Formula & Functional & Remark & Energy of adsorbed O [eV] \\
\hline
Os$_{3}$Ag/Os(0001) at 400 °C and 100 Pa & VASP (RPBE) & counted from water less hydrogen & -0.40 \\